Calculated properties

## Ca4Se5Y in No. 87
r2SCAN+rVV10 results
unit cell volume (Z = 2): 501.6 Å³
volume per atom: 25.08 Å³

## Sc2Te3 in C2/c
HISS+SOC results
volume of the unit cell (20 atoms): 602.5 Å³